Hf3TiC4 (space group Pm-3m) | LAK | volume of the unit cell 97.31 Å³ | number of formula units Z 1
Mn2Pd5Pb (space group C2/m) | r2SCAN | cell volume V 510.1 Å³ | number of atoms in the cell 32 | volume per atom 15.94 Å³
TlNi₃Y₂Ge₄ (space group P4̄m2) | HSE12 | cell volume 171.9 Å³ | number of formula units Z 1
MoMn₂O₅ (space group I4₁/amd) | r2SCAN | cell volume V 440.6 Å³ | number of atoms in the cell 32
CuAu-ordered Ga₂AsSb (space group P4̄m2) | r2SCAN | volume of the unit cell 103.1 Å³ | number of formula units Z 1
MoW₄NbC₆ (space group P6̄m2) | PET-OMat-S (machine-learned potential) | unit cell volume 128.7 Å³ | number of formula units Z 1
FeCs₃S₅ (space group C2/c) | r²SCAN+rVV10 | unit-cell volume 1216 Å³ | number of atoms in the cell 36 | volume per atom 33.78 Å³
ordered HgSe₀.₆Te₀.₄ (space group R3m) | Stillinger-Weber (force field) | conventional cell volume (hexagonal axes, 30 atoms) 908.5 Å³
CsPbI2Br (space group Pnma) | PBE0 | conventional cell volume 929.0 Å³ | number of formula units Z 4
RhPt₂Zr₂Y (space group I4mm) | PET-MAD-S 1.6 (machine-learned potential) | unit-cell volume 465.4 Å³ | number of atoms in the cell 24 | volume per atom 19.39 Å³
AlPtLaSi₂ (space group I4mm) | r2SCAN | volume of the unit cell 190.7 Å³ | number of formula units Z 2
ordered Sn₀.₂₅Ge₀.₇₅O₂ (space group Cmmm) | PET-MAD-S 1.6 (machine-learned potential) | unit cell volume (24 atoms) 239.8 Å³
Al₃GaNAs₃ (space group P3m1) | PBEsol | unit cell volume (Z = 1) 155.5 Å³
Os₂GeSi (space group P2₁) | r2SCAN | conventional cell volume 113.0 Å³ | number of formula units Z 2
Pb₁₁SnAg₂Ni₆ (space group Pm) | SevenNet-0 (machine-learned potential) | volume of the unit cell (Z = 1) 463.8 Å³ | volume per atom 23.19 Å³
TiNiRu5 (space group P4/mmm) | PET-OMat-S (machine-learned potential) | volume of the unit cell 101.3 Å³ | number of atoms in the cell 7